First-principles data

- PdGe$_2$ in Pnnm, wavelength: 633, thickness: 10: DFT (PBEsol) mean absorption of a small sphere in water from 700 to 1350 nm 5.0 μm² per μm³, mean ε2 of the transitions between bands from 800 to 2500 nm 27.1
- NiSrNa$_3$Ge in P4/nmm: r2SCAN meta-GGA mean absorption of a small sphere in water from 700 to 1350 nm 4.8 μm² per μm³, mean absorption of a small sphere in water from 400 to 700 nm 71.1 μm² per μm³
- PdBaSi$_3$ in I4mm: r2SCAN meta-GGA mean absorption of a small sphere in water from 700 to 1350 nm 6.3 μm² per μm³, mean absorption of a small sphere in water from 400 to 700 nm 14.2 μm² per μm³
- AuSb$_4$ in R$\bar{3}$m: r2SCAN meta-GGA mean absorption of a small sphere in water from 700 to 1350 nm 2.2 μm² per μm³, mean absorption of a small sphere in water from 400 to 700 nm 8.5 μm² per μm³
- AuVTi$_2$ in P4$_2$/mmc, wavelength: 633, thickness: 10: r2SCAN meta-GGA mean absorption of a small sphere in water from 700 to 1350 nm 2.7 μm² per μm³, mean ε2 of the transitions between bands from 800 to 2500 nm 63.7
- LiLu2Pd3 in P4/mmm, wavelength: 633, thickness: 10: DFT (PBEsol) mean absorption of a small sphere in water from 700 to 1350 nm 5.9 μm² per μm³, mean ε2 of the transitions between bands from 800 to 2500 nm 29.5
- CuTiSi in Pnma: r2SCAN+rVV10 mean absorption of a small sphere in water from 700 to 1350 nm 4.6 μm² per μm³, mean absorption of a small sphere in water from 400 to 700 nm 14.4 μm² per μm³
- trigonal SrTiTa2S6 in #162: r2SCAN meta-GGA mean absorption of a small sphere in water from 700 to 1350 nm 12.1 μm² per μm³, mean absorption of a small sphere in water from 400 to 700 nm 23.0 μm² per μm³
- Ga$_2$PdLi in Fm$\bar{3}$m: r2SCAN meta-GGA mean absorption of a small sphere in water from 700 to 1350 nm 5.9 μm² per μm³, mean absorption of a small sphere in water from 400 to 700 nm 14.2 μm² per μm³